crystal & space group & method & result \\
\hline
Mn4Sb3Te & P-6m2 & r2SCAN meta-GGA & states at the Fermi level per eV per atom of its element (Mn 3d) 0.32; states at the Fermi level per eV per atom of its element (Sb 5s) 0.025; states at the Fermi level per eV per atom of its element (Sb 5p) 0.38; states at the Fermi level per eV per atom of its element (Te 5s) 0.010; states at the Fermi level per eV per atom of its element (Te 5p) 0.10 \\
Ba2InSn3 & Cm, monoclinic & r2SCAN meta-GGA & states at the Fermi level per eV per atom of its element (Ba 5d) 0.46; states at the Fermi level per eV per atom of its element (In 5s) 0.069; states at the Fermi level per eV per atom of its element (In 5p) 0.45; states at the Fermi level per eV per atom of its element (Sn 5s) 0.024; states at the Fermi level per eV per atom of its element (Sn 5p) 0.30 \\
YAuSi & Immm, orthorhombic & r2SCAN meta-GGA & states at the Fermi level per eV per atom of its element (Y 4d) 0.67; states at the Fermi level per eV per atom of its element (Au 5d) 0.047; states at the Fermi level per eV per atom of its element (Si 3p) 0.16 \\
CuSnP2 & I-42d, tetragonal & r2SCAN meta-GGA & states at the Fermi level per eV per atom of its element (Cu 3d) 0.46; states at the Fermi level per eV per atom of its element (Sn 5s) 0.023; states at the Fermi level per eV per atom of its element (Sn 5p) 0.15; states at the Fermi level per eV per atom of its element (P 3p) 0.69 \\